{"formula": "Ta₃In₃Al₂", "sg": "P6̄2m, #189", "xc": "HSE06", "volume of the unit cell [Å³]": 149.1, "number of formula units Z": 1}
{"formula": "PdNiGe2", "sg": "Pmn21", "xc": "PBEsol", "volume of the unit cell [Å³]": 116.3, "number of formula units Z": 2}
{"formula": "NbPdSi", "sg": "Pnma", "xc": "r²SCAN+D3(BJ)+SOC", "volume of the unit cell (Z = 4) [Å³]": 177.9}
{"formula": "RbCeAgS3", "sg": "Cmcm", "xc": "r²SCAN+rVV10", "volume of the unit cell [Å³]": 621.6, "number of atoms in the cell": 24}
{"formula": "B₁₀F₁₂", "sg": "I4₁/a, #88", "xc": "r²SCAN+rVV10", "volume of the unit cell [Å³]": 1037, "number of atoms in the cell": 88, "volume per atom [Å³]": 11.78}
{"formula": "Mg₃BiN", "sg": "C2/m, #12", "xc": "r2SCAN", "volume of the unit cell (20 atoms) [Å³]": 388.2}
{"formula": "AuMnS2", "sg": "R-3m", "xc": "LDA", "volume of the unit cell (hexagonal axes, Z = 3) [Å³]": 192.4, "volume per atom [Å³]": 16.03}
{"formula": "Au₅Pt₃", "sg": "P4/mmm, #123", "xc": "PBEsol", "volume of the unit cell (8 atoms) [Å³]": 129.6}
{"formula": "Pt₂CuZn", "sg": "P4/mmm, #123", "xc": "HISS", "volume of the unit cell (Z = 1) [Å³]": 55.30}
{"formula": "Ga₄Se₃S", "sg": "Pm, #6", "xc": "SevenNet-l3i5+D3(BJ) (machine-learned potential)", "volume of the unit cell [Å³]": 190.5, "number of formula units Z": 1}
{"formula": "galena (PbS)", "xc": "vdW-DF3-opt2", "volume of the unit cell [Å³]": 211.2, "number of atoms in the cell": 8}
{"formula": "ScZrGe₂", "sg": "Amm2, #38", "xc": "r2SCAN", "volume of the unit cell [Å³]": 151.2, "number of formula units Z": 2}
{"formula": "CaCO3", "sg": "P213", "xc": "r2SCAN", "volume of the unit cell (Z = 4) [Å³]": 249.2}
{"formula": "Hf₆FeCo", "sg": "Amm2, #38", "xc": "r2SCAN", "volume of the unit cell (Z = 2) [Å³]": 307.8, "volume per atom [Å³]": 19.24}
{"formula": "alpha-WO₃", "sg": "P4/nmm, #129", "xc": "r2SCAN", "volume of the unit cell (8 atoms) [Å³]": 111.5}
{"formula": "ordered Hf₀.₅Zr₀.₅Se₂", "sg": "P2₁/m, #11", "xc": "CHGNet 0.3.0+D3(BJ) (machine-learned potential)", "remark": "doubtful: it relaxed to a cell whose proportions differ from the given one's by over 8%", "volume of the unit cell [Å³]": 270.3, "number of atoms in the cell": 12}
{"formula": "ordered Mg₀.₅Zn₀.₅O", "sg": "R3̄m, #166", "xc": "MACE-MPA-0 (machine-learned potential)", "volume of the unit cell (hexagonal axes, 12 atoms) [Å³]": 118.8, "volume per atom [Å³]": 9.900}
{"formula": "BeFeS₂", "sg": "R3m, #160", "xc": "r2SCAN", "volume of the unit cell (hexagonal axes) [Å³]": 198.6, "number of formula units Z": 3}
{"formula": "Th2S3", "sg": "Pnma", "xc": "HSE06+D3", "volume of the unit cell (Z = 4) [Å³]": 443.4}
{"formula": "CaLuCo₂Ge₂", "sg": "C2/m, #12", "xc": "PBEsol", "volume of the unit cell [Å³]": 209.9, "number of formula units Z": 2}
{"formula": "Ni3Ga4", "sg": "Ia-3d", "xc": "r2SCAN", "volume of the unit cell [Å³]": 1458, "number of formula units Z": 16}
{"formula": "Ba₂SrTeO₆", "sg": "R3̄, #148", "xc": "r2SCAN", "volume of the unit cell (hexagonal axes) [Å³]": 477.3, "number of formula units Z": 3}
{"formula": "trirutile Fe₂TeO₆", "xc": "r2SCAN", "volume of the unit cell (Z = 2) [Å³]": 193.5}
{"formula": "AlCu", "sg": "P6̄m2, #187", "xc": "r2SCAN", "volume of the unit cell [Å³]": 26.50, "number of formula units Z": 1}
{"formula": "LaScAl2O6", "sg": "P4/mmm", "xc": "SevenNet-0 (machine-learned potential)", "volume of the unit cell (Z = 1) [Å³]": 104.2, "volume per atom [Å³]": 10.42}
{"formula": "ScTi₂B₆", "sg": "P6/mmm, #191", "xc": "PBEsol", "volume of the unit cell (Z = 2) [Å³]": 158.7, "volume per atom [Å³]": 8.817}
{"formula": "NaTl₂CrCl₆", "sg": "P3̄m1, #164", "xc": "PET-OMat-S (machine-learned potential)", "volume of the unit cell (10 atoms) [Å³]": 303.3}
{"formula": "K₅RbBr₆", "sg": "Cm, #8", "xc": "PBEsol", "volume of the unit cell (Z = 2) [Å³]": 864.6}
{"formula": "PdTe", "sg": "R3m, #160", "xc": "PBEsol", "volume of the unit cell (hexagonal axes, 18 atoms) [Å³]": 395.2}
{"formula": "rock-salt TaC", "xc": "LDA", "volume of the unit cell [Å³]": 85.84, "number of formula units Z": 4, "volume per atom [Å³]": 10.73}
{"formula": "Sr₃LaO₄", "sg": "P4/mmm, #123", "xc": "r²SCAN+rVV10", "volume of the unit cell [Å³]": 135.2, "number of formula units Z": 1}
{"formula": "In₆P₅As", "sg": "Cm, #8", "xc": "MACE-MPA-0 (machine-learned potential)", "volume of the unit cell (24 atoms) [Å³]": 647.3}